Simulation summary

Cr4RuIr3 [I4/mmm] by DFT (r2SCAN) -> sizes of spin moments (with spin-orbit coupling, Cr) 2.61 μB
LaMgBi2 [P4/mmm] by r2SCAN+rVV10 -> wavelength (dip in reflectance) 560 nm, reflectance (dip in reflectance) 46 %
PrInSe2 [Amm2] by PET-OMat-S (machine-learned potential) -> lowest optical phonon at the zone centre (negative if imaginary) 23.15 cm⁻¹
Sr3Al2As4 [C2/c] by r2SCAN+rVV10 -> shear modulus 31 GPa, Young's modulus 77 GPa
Cr3Mn [Immm] by DFT (r2SCAN) -> formation energy 0.04 eV per atom
ScSe5 [Cmcm], (021) surface, ending in half a plane of Se over Se by r2SCAN+rVV10 -> surface energy 0.33 J/m²
Mg5In5Ga2 [C2/m] by DFT (r2SCAN) -> states at the Fermi level 0.38 per eV per atom
IrZn4 [C2/c] by DFT (r2SCAN) -> permittivity at 633 nm (ε1) 0.45, permittivity at 633 nm (ε2) 20